compound & symmetry & theory & result & measured \\
\hline
K2LiGaF6 & Fm-3m & hybrid DFT (HSE06) & calculated E$_{g}$ (direct) 9.03 eV; calculated band gap in the presence of spin-orbit coupling 9.02 eV & - \\
LiPuSnCl$_{6}$ & P-31c, No. 163 & r2SCAN+rVV10 & calculated E$_{g}$ (direct) 1.08 eV; calculated band gap in the presence of spin-orbit coupling 0.91 eV & - \\
C$_{14}$H$_{20}$Se$_{4}$ & P2$_{1}$/c, No. 14 & hybrid DFT (HSE06) & calculated E$_{g}$ (direct) 4.13 eV; calculated band gap in the presence of spin-orbit coupling 4.11 eV & - \\
K$_{2}$LiInAs$_{2}$ & Cmce, No. 64 & hybrid DFT (HSE06) & calculated E$_{g}$ (direct) 1.45 eV & - \\
RaMn$_{2}$O$_{3}$ & Immm, No. 71 & hybrid DFT (HSE06) & calculated E$_{g}$ (direct) 2.80 eV; calculated band gap in the presence of spin-orbit coupling 2.53 eV & - \\
CdSe & Pmmn, No. 59 & r2SCAN+rVV10 & calculated E$_{g}$ (direct) 1.12 eV & CdSe (wurtzite, P63mc): band gap 1.73 eV \\
FrAuBr$_{2}$Cl & I4/mmm, No. 139 & hybrid DFT (HSE06) & calculated E$_{g}$ (direct) 0.88 eV; calculated band gap in the presence of spin-orbit coupling 0.82 eV; calculated minimum vertical band gap in the presence of SOC 0.85 eV & - \\
SnGeO$_{3}$ & R-3, No. 148 & hybrid DFT (HSE06) & calculated E$_{g}$ (direct) 3.94 eV & - \\
Cu$_{2}$ScO$_{4}$ & I4$_{1}$/a, No. 88 & hybrid DFT (HSE06) & calculated E$_{g}$ (direct) 1.76 eV & - \\
Ag$_{2}$SnSe$_{2}$S & Cmc2$_{1}$, No. 36 & hybrid DFT (HSE06) & calculated E$_{g}$ (direct) 0.88 eV; calculated band gap in the presence of spin-orbit coupling 0.80 eV; calculated minimum vertical band gap in the presence of SOC 0.83 eV & - \\
Cs$_{2}$NaLiTe$_{2}$ & P-4m2, No. 115 & hybrid DFT (HSE06) & calculated E$_{g}$ (direct) 3.12 eV; calculated band gap in the presence of spin-orbit coupling 2.75 eV; calculated minimum vertical band gap in the presence of SOC 2.86 eV & - \\
KNa2SbCl6 & R3 & hybrid DFT (HSE06) & calculated E$_{g}$ (direct) 4.51 eV; calculated band gap in the presence of spin-orbit coupling 4.31 eV; calculated minimum vertical band gap in the presence of SOC 4.31 eV & - \\
BaAcO2Br & I4mm & r2SCAN+rVV10 & calculated E$_{g}$ (direct) 3.72 eV; calculated band gap in the presence of spin-orbit coupling 3.46 eV & - \\
CuIn$_{3}$Se$_{5}$ & P2$_{1}$, No. 4 & hybrid DFT (HSE06) & calculated E$_{g}$ (direct) 1.05 eV; calculated band gap in the presence of spin-orbit coupling 0.98 eV & CuIn3Se5 (phase not stated): band gap 1.21 eV (ordered vacancy compound, depends on preparation) \\
BaSrBiNbO$_{6}$ & P222, No. 16 & hybrid DFT (HSE06) & calculated E$_{g}$ (direct) 3.39 eV; calculated band gap in the presence of spin-orbit coupling 2.94 eV; calculated minimum vertical band gap in the presence of SOC 2.94 eV & - \\
AgCd$_{2}$InS$_{4}$ & Cm, No. 8 & hybrid DFT (HSE06) & calculated E$_{g}$ (direct) 1.26 eV & - \\